Simulation summary

TiTaO$_{4}$ (P$\bar{4}$2$_{1}$m) (bands: r2scan, kelvin: 600) was studied in r2SCAN+DMFT on the frontier bands at 600 K, where its instantaneous local moment along one axis by DMFT on the frontier bands equals 1 μB.